{"compound": "NaCr2ThO8", "space_group": "I-4m2", "method": "r²SCAN+U", "largest sphere-integrated spin magnetic moment [μ_B]": 0.73}
{"compound": "Mg2FeWO6", "space_group": "P1", "method": "r²SCAN+U", "size of the spin moment per iron atom with spin-orbit interaction included [μ_B]": 3.36}
{"compound": "LuxBi1−xVO4 (x = 0.25)", "space_group": "I41/amd", "system": "random substitutional alloy", "method": "HSE06", "calculated band gap with SOC [eV]": 3.80, "calculated Eg bowing factor [eV]": 1.23, "optical bowing coefficient including spin–orbit interaction [eV]": 1.29}
{"compound": "SnPtS2Te2", "space_group": "P2/m", "method": "r²SCAN+rVV10", "calculated band gap Eg [eV]": 0.3}
{"compound": "amorphous Ge11Te89", "method": "r²SCAN+rVV10", "remark": "a learned potential made the glass", "dens. [g/cm3]": 5.617, "Young's modulus [GPa]": 19.0, "mean coordination number (MCN)": 2.41, "avg. bond length [Å]": 2.781, "formation energy E_f [eV/atom]": 0.106}
{"compound": "BaSc2O4", "space_group": "C2/c", "method": "r2SCAN", "crystallographic density Dx [g/cm3]": 4.94, "energy above the convex hull of competing phases [meV/atom]": -1, "cohesive energy (E_coh) [eV/atom]": 6.65}
{"compound": "Ga2WN4", "space_group": "P3m1", "method": "r2SCAN", "crystallographic density Dx [g/cm3]": 8.57, "energy above the convex hull of competing phases [meV/atom]": 130, "cohesive energy (E_coh) [eV/atom]": 5.13, "DOS at EF [per eV per atom]": 0.02}
{"compound": "RbNaS", "space_group": "P-6m2", "method": "MS2", "directional harmonic mean hole mass ⟨1/mh*⟩⁻¹ [m_0]": 1.003}
{"compound": "HfMnP", "space_group": "P-62m", "method": "r2SCAN", "average volume per atom [Å^3/atom]": 14}
{"compound": "rock-salt calcium polonide", "method": "HSEsol", "calculated Eg (direct) [eV]": 2.44, "crystallographic density Dx [g/cm3]": 6.09, "energy above the convex hull of competing phases [meV/atom]": -449, "experimental value": "density 6.04 g/cm³ (halite type)"}
{"compound": "Ni3Cu", "space_group": "Pmmn", "method": "r2SCAN", "magnetic moment [Bohr magnetons per atom]": 0.5}
{"compound": "BaNb2O6", "space_group": "Pbcn", "method": "r2SCAN", "EST (electron) [eV]": 0.62, "depth of the electron polaron state below the conduction band minimum [eV]": 1.54, "depth of the self-trapped electron level on Nb [eV]": 1.54}
{"compound": "Al2Se5", "space_group": "C2/m", "system": "electron carriers", "method": "HSE06+SOC", "thermoelectric power (TEP) at 600 K with doping of 1e+18 per cubic centimetre [uV/K]": -566, "thermoelectric power (TEP) at 600 K with doping of 1e+19 per cubic centimetre [uV/K]": -370, "thermoelectric power (TEP) at 600 K with doping of 1e+20 per cubic centimetre [uV/K]": -189, "thermoelectric power (TEP) at 600 K with doping of 1e+21 per cubic centimetre [uV/K]": -34}
{"compound": "Pb2SeTe", "space_group": "Fd-3m", "method": "PET-OMAD-S (machine-learned potential)", "total-energy difference E − E(ordered Imma) [meV/atom]": -12.87}
{"compound": "Co4Ni15Ge", "space_group": "P4/mmm", "method": "r2SCAN", "shortest Co–Ni distance [Å]": 2.46, "shortest Ni–Ni distance [Å]": 2.46, "shortest Ni–Ge distance [Å]": 2.47}
{"compound": "LaNi2Al", "space_group": "Pmma", "method": "r2SCAN", "CIELAB lightness L*": 78, "CIELAB a*": 1, "color parameter b*": 1, "chroma in the CIE L*a*b* colour space": 1}
{"compound": "Na3NiH5", "space_group": "Cmcm", "method": "r2SCAN", "remark": "without LO-TO splitting", "ω_max(Γ) [cm⁻¹]": 1901}
{"compound": "Ag16Be7Ge8VS32", "space_group": "I-4", "method": "r²SCANh", "calculated band gap Eg [eV]": 0.8}
{"compound": "C12H12CoN8O2", "space_group": "P21/c", "method": "r²SCAN+rVV10", "magnetic moment [Bohr magnetons per atom]": 0.0}
{"compound": "RhPt2Cu", "space_group": "P4/mmm", "method": "r²SCAN+SOC", "spin magnetisation [T]": 0.39}
{"compound": "CePt2Al2", "space_group": "P4/nmm", "method": "r2SCAN", "plasma frequency ωp [eV]": 3.64, "rms band velocity at the Fermi level [×10⁵ m/s]": 3.56, "product of resistivity and mean free path [×10⁻¹⁶ Ω m²]": 14.5, "ħω_p,min [eV]": 2.14, "largest intraband plasma frequency [eV]": 4.20, "electrical resistivity times electron mean free path (ρ·λ) for transport along the best axis [×10⁻¹⁶ Ω m²]": 11.2}
{"compound": "chalcopyrite CdSiSb2", "system": "substitutional Li on the Cd site (Li(Cd))", "method": "HSE06", "acceptor ionization energy (0/−) [eV]": 0.01, "(0/−) acceptor level below the conduction band [eV]": 0.93}
{"compound": "ZrTaN", "space_group": "P4/nmm", "method": "r2SCAN", "average volume per atom [Å^3/atom]": 14}
{"compound": "strontium cobaltate (SrCoO3)", "space_group": "R-3m", "method": "HSE06", "calculated band gap Eg [eV]": 0.0}
{"compound": "hexagonal Zr (0001)/orthorhombic Sb2Se3 (100) contact", "method": "r²SCAN+rVV10 with HSE06 band edges", "remark": "this method failed a lab check: a barrier's change between two metals on one substrate", "barrier height ΦBn [eV]": 0.49, "barrier height ΦBp [eV]": 0.85}
{"compound": "La5Au4Ga", "space_group": "P4/mmm", "method": "r2SCAN", "shortest La–Au distance [Å]": 3.25, "shortest La–Ga distance [Å]": 3.27}
{"compound": "MgBeSn2P4", "space_group": "I-4", "method": "HSE06+SOC", "σa/τ (undoped, 900 K) [×10¹⁸ per Ω m s]": 0.00011, "σcc/τ at zero doping and T = 900 K [×10¹⁸ per Ω m s]": 6.2e-05}
{"compound": "Sc6GeSe2S3", "space_group": "C2/m", "method": "r2SCAN", "elastic constant C44 [GPa]": 75.1, "elastic constant C55 [GPa]": 74.8, "elastic constant C66 [GPa]": 58.9, "elastic constant C15 [GPa]": -20.0, "elastic constant C25 [GPa]": 20.1, "elastic constant C35 [GPa]": 0.4}
{"compound": "MgCrN2", "space_group": "P63/mmc", "method": "r2SCAN", "largest sphere-integrated spin magnetic moment [μ_B]": 0.94}
{"compound": "Na2CaHgF6", "space_group": "R3", "method": "r²SCAN shifted to the HSE06 gap", "real part of the refractive index at 589 nm with the electric field perpendicular to c": 1.49, "refractive index along the c axis at 589 nm": 1.48}
{"compound": "TlAs4F13", "space_group": "I-4", "method": "r2SCAN", "mean Bader effective charge QB of Tl [e]": 0.95, "mean Bader effective charge QB of As [e]": 2.08, "mean Bader effective charge QB of F [e]": -0.71}
{"compound": "TbMn2Ge2", "space_group": "I4/mmm", "method": "r2SCAN", "ρλ product [10⁻¹⁶ Ω m²]": 36.8, "minimum ρλ over the transport axes [10⁻¹⁶ Ω m²]": 33.9, "ρ × λ (worst-case axis) [10⁻¹⁶ Ω m²]": 38.4, "charge-current spin polarization Pj (majority spin positive) [%]": 0.00}